DFT results

Q: What does GGA-PBE give for Na3MoO3F3 [No. 146]?
A: The ρ is 3.22 g/cm^3, the formation energy with respect to competing phases is -20 meV/atom and the cohesive energy is 4.68 eV/atom.